First-principles data

| crystal | space group | case | method | remark | result |
|---|---|---|---|---|---|
| Pm-3m ScF3(100) on I4/mmm SnF4(001) | - | - | r2SCAN+rVV10 | - | work of separation W_sep 0.731 J/m²; minimum interfacial distance 2.00 angstrom; interface dipole potential step ΔV -0.467 eV |
| Na2Al(OH)4Cl | P4/nmm | - | DFT (r2SCAN) | - | Cl 3p PDOS per atom integrated over occupied states 5.7; centre of gravity of the occupied Cl 3p states with respect to the top of the valence band -0.76 eV |
| Ru3GeSi2(110) | P4/mmm | t_film = 6.2 Å | hybrid DFT (HSE06) | doubtful: it includes the strain energy of another functional's geometry | surface formation energy 1.79 J/m² |
| TiWGe | P-62m | - | PET-OMAD-S (machine-learned potential) | - | volume 15.4 Å³ per atom |